{"formula": "BaCu2P2S6", "sg": "P-1", "xc": "r²SCAN", "wavenumber ν̃ of the most intense IR line [cm⁻¹]": 549, "IR intensity of the most intense mode [km/mol]": 1278, "ΣI_IR [km/mol]": 3149, "highest polar LO phonon frequency [cm⁻¹]": 589}
{"formula": "CaIn₄LaNi₂", "sg": "Amm2, orthorhombic", "xc": "r²SCAN", "shear modulus G [GPa]": 30.9, "elastic modulus [GPa]": 80.6, "Poisson ratio": 0.30, "D_calc [g/cm³]": 7.14, "modulus of hydrostatic compression [GPa]": 64.5, "elastic anisotropy (universal index)": 1.1}
{"formula": "film of nickel disilicide (110) on gallium phosphide (110)", "xc": "r²SCAN+rVV10", "minimum interfacial distance [angstrom]": 2.29, "interface dipole potential [eV]": 0.158}
{"formula": "SrMnCoP2", "sg": "I-4m2", "xc": "r²SCAN", "C11 [GPa]": 154, "C12 [GPa]": 22.8, "C13 [GPa]": 38.1, "C33 [GPa]": 93.2, "C44 [GPa]": 35.5, "C66 [GPa]": 62.3}
{"formula": "As₄MnRh₃", "sg": "Pm, monoclinic", "xc": "r²SCAN+SOC", "DOS near E_F (about ±0.2 eV) [states/eV per atom]": 0.504, "largest single-site spin moment (m_max) [Bohr magnetons]": 3.424, "magnitude of the largest atomic orbital magnetic moment [Bohr magnetons]": 0.012}
{"formula": "AsSiTa", "sg": "P4/nmm, tetragonal", "xc": "r²SCAN", "Bader partial charge averaged over Ta sites [e]": 1.27, "Bader partial charge averaged over Si sites [e]": -0.43, "Bader partial charge averaged over As sites [e]": -0.84}
{"formula": "C₂ISr₂", "sg": "P1̄, triclinic", "xc": "r²SCAN+rVV10", "density of states at the Fermi energy including spin-orbit interaction [per eV per atom]": 0.24}
{"formula": "AsBa₂NSr", "sg": "P4/mmm, tetragonal", "xc": "PET-MAD-S 1.6+D3(BJ) (machine-learned potential)", "lowest zone-center optical phonon frequency (negative if imaginary) [cm⁻¹]": -31.55}
{"formula": "Y2Ni2Sn", "sg": "Immm", "xc": "HSE12s", "volume per atom [Å³/atom]": 19.7}
{"formula": "Ca₃CuNi₈", "sg": "R3̄m, rhombohedral", "xc": "r²SCAN", "shortest Ni–Ni distance [angstrom]": 2.38, "d_NN(Ni–Cu) [angstrom]": 2.54, "d_NN(Ca–Ni) [angstrom]": 2.86}
{"formula": "Ba₇SSe₅", "sg": "Cmcm, orthorhombic", "xc": "r²SCAN+rVV10", "mean Bader basin volume V_Bader of Ba [Å³]": 31.2, "mean Bader basin volume V_Bader of Se [Å³]": 42.2, "mean Bader basin volume V_Bader of S [Å³]": 44.3}
{"formula": "ullmannite-type PdSSb", "xc": "r²SCAN", "rms vibrational amplitude of palladium along a single axis at T = 0 K [angstrom]": 0.037, "rms vibrational amplitude of antimony along a single axis at T = 0 K [angstrom]": 0.036, "rms vibrational amplitude of sulfur along a single axis at T = 0 K [angstrom]": 0.051}
{"formula": "H₆MgSr₂", "sg": "P3̄m1, trigonal", "case": "point defect Li_{Mg}, atomic chemical potentials pinned by the products of host decomposition", "xc": "r²SCAN with HSE06 band edges", "formation energy in the +1 charge state with the Fermi level at the valence band maximum [eV]": 0.16, "formation energy in the -1 charge state with the Fermi level at the valence band maximum [eV]": 3.09}
{"formula": "C₇H₁₇NaO₁₀", "sg": "P2₁, monoclinic", "xc": "r²SCAN+rVV10", "C44 [GPa]": 11.6, "C55 [GPa]": 11.7, "C66 [GPa]": 19.7, "C15 [GPa]": 2.9, "C25 [GPa]": -5.9, "C35 [GPa]": 6.8}
{"formula": "TaNbS4", "sg": "P3m1", "case": "4 + 4 superlattice", "xc": "optB86b-vdW", "DOS near E_F (about ±0.4 eV) [states/eV per atom]": 0.560}
{"formula": "I₆MnSn₂", "sg": "P3̄1m, trigonal", "xc": "r²SCAN+U+rVV10", "vibrational Helmholtz energy A_vib at 50 K [meV atom⁻¹]": 12, "vibrational Helmholtz energy A_vib at 100 K [meV atom⁻¹]": 1, "vibrational Helmholtz energy A_vib at 200 K [meV atom⁻¹]": -35, "vibrational Helmholtz energy A_vib at 298 K [meV atom⁻¹]": -84, "vibrational Helmholtz energy A_vib at 600 K [meV atom⁻¹]": -279, "vibrational Helmholtz energy A_vib at 1000 K [meV atom⁻¹]": -597}
{"formula": "O₄Tl₃V", "sg": "Imm2, orthorhombic", "case": "+1.5% uniaxial deformation along [100]", "xc": "G0W0+BSE", "ground-state direct-exciton binding energy [eV]": 0.480, "energy of the lowest optically active exciton [eV]": 3.336, "n(589 nm) with excitonic effects": 2.512}
{"formula": "NiO₂Se", "sg": "P1, triclinic", "case": "evaluated at temperature T = 600 K", "xc": "r²SCAN+U", "lattice thermal conductivity [W/mK]": 1.7, "lattice thermal conductivity without isotope scattering [W/mK]": 1.7, "lattice contribution to the thermal conductivity with 100 nm grains [W/mK]": 1.4, "thermal diffusivity α (lattice only) [mm²/s]": 0.64, "volumetric heat capacity at constant volume [MJ/(m³ K)]": 2.70, "heat-capacity-weighted anharmonic phonon linewidth as a percentage of frequency": 7.2}
{"formula": "B₄LuO₁₂Sc₃", "sg": "P1̄, triclinic", "xc": "r²SCAN", "V_zz at the Lu nucleus [×10²¹ V/m²]": -12.0, "η of the EFG at Lu": 0.22, "magnitude of e²qQ/h at the Lu site [MHz]": 1010, "highest pure quadrupole resonance frequency of lutetium [MHz]": 215}
{"formula": "PdTa₂", "sg": "P4/nmm, tetragonal", "xc": "PET-MAD-S 1.6 (machine-learned potential)", "bulk modulus B_0 [GPa]": 165}
{"formula": "La2ScAu2", "sg": "P4/mbm", "xc": "r²SCAN", "mean Bader basin volume V_Bader of La [Å³]": 23.8, "mean Bader basin volume V_Bader of Sc [Å³]": 21.7, "mean Bader basin volume V_Bader of Au [Å³]": 32.8}
{"formula": "TiRu in contact with SiGe(100)", "xc": "r²SCAN", "γ_int [J/m^2]": 1.05}
{"formula": "MgSnN2", "sg": "I-42d", "case": "N vacancy", "xc": "r²SCAN with HSE06 band edges", "0–0 transition energy for electron capture starting from charge state +2 [eV]": 1.92, "average phonon energy ⟨ħω⟩ for electron trapping at a defect of charge +2 [meV]": 43, "emission peak energy for radiative electron capture in charge state +2 [eV]": 1.48}
{"formula": "Ga4SbAs3", "sg": "Cm", "case": "+3% uniaxial strain along [001], other dimensions held", "xc": "LDA", "total energy per atom referenced to zero strain [meV atom⁻¹]": 8.014, "axial stress under uniaxial loading (tensile positive) [GPa]": 3.498}
{"formula": "ordered W₀.₇₅Mo₀.₂₅Se₂", "sg": "P6̄m2, hexagonal", "case": "evaluated at temperature T = 300 K", "xc": "r²SCAN+rVV10", "frequency below which phonons contribute 50% of κ_L [cm⁻¹]": 69, "frequency below which phonons contribute 90% of κ_L [cm⁻¹]": 112}
{"formula": "CaGa₅(112̄2) surface", "sg": "P6/mmm, hexagonal", "xc": "r²SCAN+rVV10", "γ_surf [J/m^2]": 0.59}
{"formula": "amorphous Ga₀.₉₄Hf₀.₀₆Ox", "xc": "r²SCAN+rVV10", "remark": "a learned potential made the glass", "material density [g/cm³]": 5.626, "Young's modulus E [GPa]": 120.346, "average coordination number of the cations": 4.777, "average distance between bonded atoms [angstrom]": 1.912, "energy of formation [eV/atom]": -2.132}
{"formula": "Mo₅V₄Zr", "sg": "P4/mmm, tetragonal", "xc": "r²SCAN", "Bader partial charge averaged over Zr sites [e]": 0.98, "Bader partial charge averaged over V sites [e]": 0.64, "Bader partial charge averaged over Mo sites [e]": -0.71}
{"formula": "SrCaCu2Si2", "sg": "P-3m1", "xc": "r²SCAN", "absorption cross section per unit volume of a small sphere in water from 400 to 700 nm [μm²/μm³]": 40, "absorption cross section per unit volume of a small sphere in water from 700 to 1350 nm [μm²/μm³]": 4.2}
{"formula": "Bi₄FeS₇", "sg": "C2/m, monoclinic", "xc": "r²SCAN", "V_zz at the Fe nucleus [×10²¹ V/m²]": 10.5, "η of the EFG at Fe": 0.02}
{"formula": "PmHBr2", "sg": "R3m", "xc": "HSE", "remark": "4f levels left out", "theoretical VBM–CBM gap [eV]": 4.61}
{"formula": "F₈Na₂U", "sg": "I4/mmm, tetragonal", "case": "free holes", "xc": "HSE06 with spin–orbit coupling", "remark": "The holes are so heavy that they may hop rather than move in bands, which the calculation assumes", "thermoelectric power (TEP) at 600 K with doping of 1e+18 per cubic centimetre [uV/K]": 794, "thermoelectric power (TEP) at 600 K with doping of 1e+19 per cubic centimetre [uV/K]": 595, "thermoelectric power (TEP) at 600 K with doping of 1e+20 per cubic centimetre [uV/K]": 398, "thermoelectric power (TEP) at 600 K with doping of 1e+21 per cubic centimetre [uV/K]": 207}